Computed values

r2SCAN meta-GGA run on fergusonite gadolinium tantalate (C2/c, No. 15), neutral vacant Ta site, Ta-rich finished: unrelaxed defect formation energy = 19.18 eV, ΔM_tot = 1 μ_B
r2SCAN meta-GGA run on Li3N-type sodium nitride finished: average Bader volume of Na = 12.6 Å3, average Bader volume of N = 41.7 Å3
r2SCAN+rVV10 shifted to the HSE06 gap run on Cs2ReCl4F2 (C2/m, No. 12) finished: threshold energy for direct absorption of 1 per micrometer = 3.09 eV, calculated absorption onset energy minus bandgap = 0.09 eV, threshold energy for direct absorption of 10 per micrometer = 3.50 eV, 589 nm absorption coefficient due to k-conserving transitions = 0.00 per μm, ideal PCE at 0.5 μm absorber thickness (direct transitions only) = 1.7 %
r2SCAN+D3(BJ)-ATM run on Sb4O2S2TeSe (Cm, No. 8) finished: formation energy = -0.65 eV atom⁻¹
N12 run on Mg5ZnGa6 (Immm), (001) surface, 12.7 Å film (remark: doubtful) finished: DOS within ~0.2 eV of EF = 0.365 states/eV per atom
QSGW run on ferroelectric LN, +1.2% uniaxial strain along [0001] finished: calculated band-gap energy = 6.24 eV [measured: unstrained LiNbO3 (trigonal, R3c): band gap 4.0 eV]
r2SCAN+rVV10 run on cesium lead sulfide (Cs5Pb2S4) (C2/m, No. 12) finished: interband imaginary permittivity ε″ at 3 eV = 2.0, interband imaginary permittivity ε″ at 5 eV = 4.8
r2SCAN meta-GGA run on AgPdSbS3 (P212121, No. 19) finished: silver electric field gradient (Vzz) = -4.56 ×10²¹ V/m², electric field gradient asymmetry η at the silver nucleus = 0.88, antimony electric field gradient (Vzz) = -28.0 ×10²¹ V/m², electric field gradient asymmetry η at the antimony nucleus = 0.45, magnitude of e²qQ/h at the Sb site = 368 MHz, highest nuclear quadrupole resonance frequency of antimony = 107 MHz
r2SCAN+U run on Mg2FeO2(BO3) (Pbam) finished: cell volume per atom = 9.5 A^3/atom
DFT (PBEsol) run on YTeH (P63/mmc) finished: formation energy = -1.20 eV atom⁻¹
r2SCAN meta-GGA run on AgGa4Al7 intermetallic (P-3m1, No. 164) finished: σ_abs/V for a small spherical nanoparticle in water at λ = 400–700 nm = 2.7 μm²/μm³, σ_abs/V for a small spherical nanoparticle in water at λ = 700–1350 nm = 0.69 μm²/μm³
r2SCAN meta-GGA run on Zn3Ti2O7 (Cmc21) finished: longitudinal e_max = 6.19 C m⁻², maximum longitudinal piezoelectric strain coefficient = 35.5 pC/N, maximum piezoelectric strain constant in shear = 65.5 pC/N, hydrostatic piezoelectric strain coefficient (magnitude) = 20.7 pC/N, maximum longitudinal piezoelectric voltage coefficient g33* = 42.1 mV m/N, square of the maximum thickness-mode electromechanical coupling factor = 20.0 %
HSE06 + spin-orbit coupling run on CdZnO2 (Pna21), electrons finished: maximum S²σ/τ at 300 K = 1.8 ×10¹⁰ W/(m K² s), maximum S²σ/τ at 600 K = 5.0 ×10¹⁰ W/(m K² s), maximum S²σ/τ at 900 K = 9.1 ×10¹⁰ W/(m K² s)
r2SCAN meta-GGA run on chalcopyrite GaAlAs2 finished: C11 = 117 GPa, C12 = 53.1 GPa, C13 = 53.2 GPa, C33 = 117 GPa, C44 = 59.1 GPa, C66 = 58.9 GPa
r2SCAN meta-GGA run on calcium yttrium oxide (CaY2O4) (Cmcm, No. 63), at 600 K finished: lattice component of thermal conductivity (κl) = 2.7 W/m-K, lattice thermal conductivity κl in the absence of isotopic disorder = 2.7 W/m-K, lattice thermal conductivity at a crystallite size of 100 nm = 2.4 W/m-K, lattice thermal diffusivity = 0.98 mm²/s, CV = 2.79 MJ/(m³ K), specific-heat-weighted anharmonic phonon linewidth in percent of frequency = 6.9
HSE06 + spin-orbit coupling run on barium bismuth niobium oxide (Ba2BiNbO6) (R-3, No. 148), negative charge carriers (e⁻) finished: thermopower at 300 K for a doping level of 1e+18 cm⁻³ = -503 μV/K, thermopower at 300 K for a doping level of 1e+19 cm⁻³ = -307 μV/K, thermopower at 300 K for a doping level of 1e+20 cm⁻³ = -134 μV/K, thermopower at 300 K for a doping level of 1e+21 cm⁻³ = -45 μV/K
r2SCAN+rVV10 run on rubidium plutonium iodide (Rb2PuI6) (P-1, No. 2) finished: magnitude of the Pu spin magnetic moment with spin-orbit coupling = 4.09 μ_B
r2SCAN meta-GGA run on SrFeRuGe2 (I-4m2) finished: μ_Fe = 2.61 μ_B, μ_Ru = 0.03 μ_B, μ_Ge = -0.05 μ_B
WC run on strontium beryllium phosphide (SrBe2P2) (I4/mmm, No. 139) finished: calculated band-gap energy = 0.62 eV
r2SCAN meta-GGA run on LuCuGe (P63mc) finished: DOS within ~0.2 eV of EF = 0.124 states/eV per atom, intraband plasma frequency ωp (isotropic average) = 2.196 eV, ab-plane unscreened plasma frequency = 2.465 eV, Drude ħω_p (c-axis component) = 1.522 eV, mean ρ0 × λ over crystal directions = 58.93 10⁻¹⁶ Ω m², in-plane ρλ product = 47.83 10⁻¹⁶ Ω m²
r2SCAN meta-GGA run on HfTiCSb (P63mc) finished: σ_abs/V for a small spherical nanoparticle in water at λ = 400–700 nm = 17 μm²/μm³, σ_abs/V for a small spherical nanoparticle in water at λ = 700–1350 nm = 5.7 μm²/μm³
HSE06 hybrid DFT run on cesium nickel fluoride (Cs3NiF7) (P4/mbm, No. 127), (210) surface, terminated by Cs over CsF (out of CsNiF), F and 2 F, from the bulk band edges finished: valence band maximum below the vacuum level = 6.92 eV
HSE06 hybrid DFT run on Ca2LaZn2Ga2 intermetallic (R-3m, No. 166), (11-20) surface, 6.6 Å film finished: workfunction = 3.51 eV
r2SCAN meta-GGA run on Li2AuSb (F-43m) finished: number of electrons in occupied 5d states per Au atom = 9.8, occupied Au 5d band center relative to the Fermi level = -5.73 eV, number of electrons in occupied 5s states per Sb atom = 1.7, occupied Sb 5s band center relative to the Fermi level = -10.60 eV, number of electrons in occupied 5p states per Sb atom = 4.3, occupied Sb 5p band center relative to the Fermi level = -4.02 eV